BaIrCu₂ in R3m, no. 160 by r2SCAN meta-GGA => unscreened Drude plasma energy 3.96 eV, minimum unscreened plasma energy over polarizations 2.13 eV, first (lowest) plasmon energy 16.90 eV, solar absorptance of an opaque sample 48 %, daylight transmittance of a 10 nm film 30 %, hyperbolic spectral bandwidth Δ(ħω) 0.00 eV
Li2CoGeS4 in Pc, at 600 K by r2SCAN meta-GGA => frequency at 50% cumulative lattice thermal conductivity 47 1/cm, frequency at 90% cumulative lattice thermal conductivity 109 1/cm
NaLiZnTe₂ in P3m1, no. 156, +3% equibiaxial strain in (0001) by PET-OMAD-S (machine-learned potential) => V/N 26 Å3/atom
L12 Pt₃Sn in Pm-3m, no. 221 by r2SCAN meta-GGA => minimum Pt–Pt interatomic distance 2.85 angstrom, nearest-neighbour Pt–Sn distance 2.85 angstrom